Calculated properties

| Crystal | Symmetry | Case | measured | Theory | Remark | Result |
|---|---|---|---|---|---|---|
| chromium diboride | R-3m, #166 | (10-14) surface | CrB2 (P6/mmm): work function = 3.1 eV (thermionic emission) | r2SCAN | - | WF 5.01 eV |
| C11H16O8 | P21, #4 | - | - | r2SCAN+rVV10 | - | average volume per atom 8.2 Å3/atom |
| molybdenum aluminum gallium antimonide Mo3AlGa2Sb3 | Fmm2, #42 | - | - | PET-OMAD-S (machine-learned potential) | without LO-TO splitting | maximum zone-center phonon frequency (no LO-TO splitting) 321 1/cm |
| barium aluminum tungsten oxide Ba3Al2WO9 | P-3m1, #164 | - | - | LDA | doubtful | directionally averaged hole effective mass (harmonic mean) 1.286 m_0 |